Bi(0001)/HgF$_{2}$(111) by r²SCAN+rVV10 => shortest film–substrate distance 2.53 Å, interface dipole -2.04 eV
SiO$_{2}$(100) [P4$_{1}$2$_{1}$2]/BaHI(001), lattice match 2 by r²SCAN+rVV10 => shortest film–substrate distance 2.46 Å
Fm-3m LaMg3(100) on Pnma YScO3(100) by r²SCAN+rVV10 => shortest film–substrate distance 2.16 Å, interface dipole 0.73 eV
Ti$_{3}$SiC$_{2}$(0001)/Cu$_{2}$O(111) by r²SCAN+rVV10 => shortest film–substrate distance 1.98 Å, interface dipole 0.45 eV
Mn$_{3}$Ga(001)/AlP(100) by r²SCAN+rVV10 => shortest film–substrate distance 2.26 Å, interface dipole -1.78 eV
NiAl(110)/Cu$_{2}$O(110) by r²SCAN+rVV10 => shortest film–substrate distance 1.85 Å
NiTe$_{2}$(0001)/WS$_{2}$(0001) by r²SCAN+rVV10 => shortest film–substrate distance 3.60 Å, interface dipole -0.06 eV
CoSi$_{2}$(110)/LuTaO$_{4}$(010) by r²SCAN+rVV10 => shortest film–substrate distance 1.78 Å, interface dipole 1.09 eV
CsAgO(101)/B$_{4}$C(010) by r²SCAN+rVV10 => shortest film–substrate distance 1.39 Å, interface dipole -3.32 eV
Ag(100)/Y$_{3}$Al$_{5}$O$_{12}$(110) by r²SCAN+rVV10 => shortest film–substrate distance 2.25 Å
P6/mmm NdGa2(0001) on Ama2 Sr2GeSe4(010), fit 2 by r²SCAN+rVV10 => shortest film–substrate distance 2.57 Å, interface dipole 1.05 eV
MgO(100)/SiO$_{2}$(001) [I$\bar{4}$2d] by r²SCAN+rVV10 => shortest film–substrate distance 1.64 Å, interface dipole -3.58 eV